{"formula": "orthorhombic YCrS3", "sg": "Pnma", "xc": "r²SCAN", "Curie temperature [K]": 26, "mean field temperature [K]": 40, "Curie Weiss temperature [K]": 40, "magnon bandwidth [meV]": 11, "spin wave stiffness [meV Å²]": 29, "exchange stiffness [pJ/m]": 0.37}
{"formula": "monoclinic Cs2Cu2MgI6", "sg": "P21/m", "xc": "the study of doping limits (r2SCAN+rVV10, against HSE06's band edges)", "n-type doping limit below the conduction-band bottom [eV]": 2.47}
{"formula": "C15 Laves phase BaPd2", "sg": "Fd-3m", "case": "(111) surface plane, top layer half a layer of Pd, then Ba", "xc": "r²SCAN", "outer atoms move out from slab middle (Pd) [Å]": -0.21}
{"formula": "tetragonal La2YSi2", "sg": "P4/mbm", "xc": "r²SCAN", "colour CIELAB (L*)": 75, "colour CIELAB (a*)": -2, "colour CIELAB (b*)": 7, "colour CIELAB (C*)": 8}
{"formula": "Rb2CdGeSe4", "sg": "I-42m", "xc": "r²SCAN", "calculated band gap [eV]": 2.21}
{"formula": "cubic La6In2CO", "sg": "Fm-3m", "xc": "r²SCAN", "remark": "metallic, and in good metals electrons carry most of the heat", "bulk over shear modulus": 1.56, "longitudinal sound speed [km/s]": 4.28, "transverse sound speed [km/s]": 2.52, "mean sound speed [km/s]": 2.79, "Debye temperature [K]": 275, "minimum lattice thermal conductivity [W/(m K)]": 0.57}
{"formula": "ScMg2Ag", "sg": "I4/mmm", "xc": "r²SCAN", "elastic constant (C11) [GPa]": 124, "elastic constant (C12) [GPa]": 15.8, "elastic constant (C13) [GPa]": 46.7, "elastic constant (C33) [GPa]": 71.0, "elastic constant (C44) [GPa]": 42.1, "elastic constant (C66) [GPa]": 14.6}
{"formula": "orthorhombic YbPtGe2", "sg": "Immm", "xc": "r²SCAN", "mean interband ε2 from 800 to 2500 nm": 35}
{"formula": "orthorhombic ScIrGa4", "sg": "Cmcm", "xc": "r²SCAN", "width of hyperbolic range [eV]": 0.00, "mean interband ε2 from 800 to 2500 nm": 39}
{"formula": "tetragonal Ga5Al4", "sg": "I4/mmm", "xc": "r²SCAN", "colour CIELAB (L*)": 97, "colour CIELAB (a*)": 0.00, "colour CIELAB (b*)": 0.00, "colour CIELAB (C*)": 0.00}
{"formula": "tetragonal SrZn2Si2", "sg": "P4/nmm", "xc": "r²SCAN", "plasma frequency [eV]": 4.96, "rms Fermi velocity [×10⁵ m/s]": 10.2, "resistivity times mean free path [×10⁻¹⁶ Ω m²]": 22.0, "lowest plasma frequency [eV]": 1.72, "highest plasma frequency [eV]": 5.96, "resistivity times mean free path along best axis [×10⁻¹⁶ Ω m²]": 15.6}
{"formula": "monoclinic Rb4IrO4", "sg": "C2/m", "xc": "mBEEF", "calculated band gap [eV]": 0.82}
{"formula": "monoclinic Sc3Cu2In4", "sg": "C2/m", "xc": "r²SCAN", "mean Bader basin volume (Sc) [Å³]": 12.9, "mean Bader basin volume (Cu) [Å³]": 18.9, "mean Bader basin volume (In) [Å³]": 25.9}
{"formula": "trigonal WAlSi", "sg": "P3212", "xc": "r²SCAN", "states at the Fermi level per eV per atom of its element (W 5d)": 1.11, "states at the Fermi level per eV per atom of its element (Al 3p)": 0.15, "states at the Fermi level per eV per atom of its element (Si 3p)": 0.10}
{"formula": "La3Ni", "sg": "Pnma", "xc": "r²SCAN", "width of hyperbolic range [eV]": 0.00, "mean interband ε2 from 800 to 2500 nm": 57}
{"formula": "triclinic In2CrF6", "sg": "P-1", "xc": "r2SCAN+U", "rms displacement along one axis at 0 K (In) [Å]": 0.040, "rms displacement along one axis at 0 K (Cr) [Å]": 0.046, "rms displacement along one axis at 0 K (F) [Å]": 0.068}